Y6CO2N2 (space group C2/m) by r2SCAN → interband ε2 averaged over 800–2500 nm 14
Rh4SiAs3 (space group Pm) by r2SCAN → interband ε2 averaged over 800–2500 nm 20
Sc2HfCu4Ge4 (space group Immm) by r2SCAN → interband ε2 averaged over 800–2500 nm 25
Hf2Pd9Ag (space group P4/mmm) by r2SCAN → interband ε2 averaged over 800–2500 nm 23